CCa2IrZn (P4/mmm, #123); DFT-r2SCAN; unit cell volume (Z = 1): 99.93 Å³
HfMgN2 (I41/amd, #141); PET-MAD-S 1.6 (machine-learned potential); unit cell volume: 178.1 Å³; number of formula units Z: 4